Simulation summary

r²SCAN predicts that Cs2LiCrH6 [P-3m1, no. 164] (spins alternating (10-10) planes) has a highest spin moment of any atom of 3.013 Bohr magnetons and a ΔE vs. ferromagnetic start of 0.02 meV per Cr atom.